Task: estimate the PET-OMat-S (machine-learned potential) result for C15 Laves phase BaPd2 (Fd-3m).
Answer: cell volume V 536.1 Å³, number of atoms in the cell 24 and volume per atom 22.34 Å³

Q: What does DFT-r2SCAN give for rhombohedral Bi₂KSbO₆ (No. 146)?
A: The unit cell volume (hexagonal axes, 30 atoms) is 482.4 Å³ and the volume per atom is 16.08 Å³.

Task: estimate the DFT-PBEsol result for ZnSe.
Answer: cell volume V 178.4 Å³, number of atoms in the cell 8 and volume per atom 22.30 Å³

Q: What does DFT-PBE give for monoclinic HgBa₂O₃ (No. 15)?
A: The unit-cell volume (Z = 8) is 965.0 Å³ and the volume per atom is 20.10 Å³.